r2SCAN+rVV10 run on ordered Hg0.2Cd0.8S in R3m, rhombohedral finished: energy above hull = 12 meV/atom, cohesive energy = 2.81 eV/atom, density = 5.35 g/cm³, formation energy with spin-orbit coupling = -0.667 eV/atom [observed: Hg0.2Cd0.8S (phase not stated): density 5.492 g/cm³ (orthorhombic, calculated from X-ray cell)]
r2SCAN+rVV10 run on Cs2AgVSe4 in Fddd, orthorhombic finished: energy above hull = 0.0 meV/atom, cohesive energy = 3.61 eV/atom, density = 4.64 g/cm³
r2SCAN+U run on Sr2CuF6 in I4/mmm, tetragonal finished: energy above hull = 74 meV/atom, density = 4.85 g/cm³ [observed: Sr2CuF6 (P-4b2): density 4.29 g/cm³ (powder, direct density measurement)]
r2SCAN run on Ba3CaIrO6 in R-3c, rhombohedral finished: energy above hull = 0.0 meV/atom, cohesive energy = 5.46 eV/atom, density = 6.90 g/cm³, formation energy with spin-orbit coupling = -2.527 eV/atom
r2SCAN run on Sr2ThH8 in Immm, orthorhombic finished: energy above hull = 0.0 meV/atom, cohesive energy = 3.20 eV/atom, density = 5.23 g/cm³, formation energy with spin-orbit coupling = -0.631 eV/atom
r2SCAN+rVV10 run on RbPb3Cl7 in C2/m finished: energy above hull = 64 meV/atom, cohesive energy = 3.33 eV/atom, density = 4.90 g/cm³, formation energy with spin-orbit coupling = -1.484 eV/atom
r2SCAN run on HfTiFe2Ir2Ga2 in P-4m2 finished: energy above hull = 110 meV/atom, cohesive energy = 5.60 eV/atom, density = 12.9 g/cm³, formation energy with spin-orbit coupling = -0.558 eV/atom
r2SCAN run on lanthanum monosilicide in Cmcm, orthorhombic finished: energy above hull = 0.0 meV/atom, cohesive energy = 5.11 eV/atom, density = 5.37 g/cm³ [observed: LaSi (Pnma): density 5.43 g/cm³ (X-ray)]
r2SCAN+rVV10 run on BaCuScTe3 in P21/m finished: energy above hull = 19 meV/atom, cohesive energy = 4.36 eV/atom, density = 5.76 g/cm³, formation energy with spin-orbit coupling = -1.341 eV/atom
r2SCAN run on LiSrAsS3 in P21/c finished: energy above hull = 0.0 meV/atom, cohesive energy = 3.82 eV/atom, density = 3.11 g/cm³
r2SCAN run on Ba2Sb2O5 in P21/c, monoclinic finished: energy above hull = 52 meV/atom, cohesive energy = 4.82 eV/atom, density = 6.12 g/cm³, formation energy with spin-orbit coupling = -2.217 eV/atom
r2SCAN run on K4CePu3O12 in P-1, triclinic finished: energy above hull = 39 meV/atom, cohesive energy = 5.35 eV/atom, density = 6.44 g/cm³, formation energy with spin-orbit coupling = -2.851 eV/atom
r2SCAN+rVV10 run on FrPaAs2 in R-3m, rhombohedral finished: energy above hull = 0.0 meV/atom, density = 7.48 g/cm³, formation energy with spin-orbit coupling = -0.968 eV/atom
r2SCAN+U+rVV10 run on KLiCo2Cl6 in C2/c finished: energy above hull = 65 meV/atom, density = 2.59 g/cm³
r2SCAN run on Ag2V3PoS6 in P-62m, hexagonal finished: energy above hull = 0.0 meV/atom, cohesive energy = 4.14 eV/atom, density = 5.78 g/cm³, formation energy with spin-orbit coupling = -0.824 eV/atom
r2SCAN run on CuNbS2 in P63/mmc, hexagonal finished: energy above hull = 86 meV/atom, cohesive energy = 4.98 eV/atom, density = 5.10 g/cm³
r2SCAN+U run on Ca6MnO8 in Fm-3m, cubic finished: energy above hull = 19 meV/atom, density = 3.41 g/cm³
r2SCAN+U run on Na2CuMnO4 in P2/m, monoclinic finished: energy above hull = 42 meV/atom, density = 4.31 g/cm³
r2SCAN+U run on Bi2InCrO6 in P21/c, monoclinic finished: energy above hull = 45 meV/atom, density = 8.91 g/cm³, formation energy with spin-orbit coupling = -1.623 eV/atom
r2SCAN run on Na5GeAs3 in P21/c, monoclinic finished: energy above hull = 0.0 meV/atom, cohesive energy = 2.51 eV/atom, density = 3.27 g/cm³
r2SCAN+rVV10 run on C16H32CoN2O16P4 in P-1 finished: energy above hull = 71 meV/atom, cohesive energy = 4.64 eV/atom, density = 1.72 g/cm³
r2SCAN run on ZnTi(SO4)3 in R3c, rhombohedral finished: energy above hull = 0.0 meV/atom, cohesive energy = 4.67 eV/atom, density = 2.89 g/cm³
r2SCAN run on Ti(PO4)F in C2/c, monoclinic finished: energy above hull = 0.0 meV/atom, cohesive energy = 5.85 eV/atom, density = 3.21 g/cm³
r2SCAN+U run on NiMn3Cm4O12 in P-1, triclinic finished: energy above hull = 4 meV/atom, density = 10.03 g/cm³, net moment = 15 μB per formula unit, formation energy with spin-orbit coupling = -2.778 eV/atom
r2SCAN+rVV10 run on KPb2LaBr8 in P2/m, monoclinic finished: energy above hull = 80 meV/atom, cohesive energy = 3.49 eV/atom, density = 4.58 g/cm³, formation energy with spin-orbit coupling = -1.510 eV/atom
r2SCAN run on Ru2Sb2O7 in Fd-3m, cubic finished: energy above hull = 147 meV/atom, cohesive energy = 4.58 eV/atom, density = 7.24 g/cm³, formation energy with spin-orbit coupling = -1.159 eV/atom
r2SCAN run on Ba3Er2O5Cl2 in I4/mmm, tetragonal (remark: 4f levels left out) finished: energy above hull = 0.0 meV/atom, density = 6.24 g/cm³
r2SCAN run on LaP5O14 in Pmna finished: energy above hull = 0.0 meV/atom, cohesive energy = 5.58 eV/atom, density = 3.21 g/cm³
r2SCAN+U run on Na2Ni2TeO6 in C2/m, monoclinic finished: energy above hull = 0.0 meV/atom, density = 5.00 g/cm³, formation energy with spin-orbit coupling = -1.543 eV/atom
r2SCAN run on Bi2InO4Br in P4/mmm, tetragonal finished: energy above hull = 18 meV/atom, cohesive energy = 3.91 eV/atom, density = 8.31 g/cm³, formation energy with spin-orbit coupling = -1.343 eV/atom
r2SCAN+rVV10 run on YBrCl2 in C2/m, monoclinic finished: energy above hull = 18 meV/atom, cohesive energy = 4.61 eV/atom, density = 3.17 g/cm³
r2SCAN+rVV10 run on Sr8Bi5Cl in I-4, tetragonal finished: energy above hull = 43 meV/atom, cohesive energy = 3.43 eV/atom, density = 5.82 g/cm³, formation energy with spin-orbit coupling = -1.298 eV/atom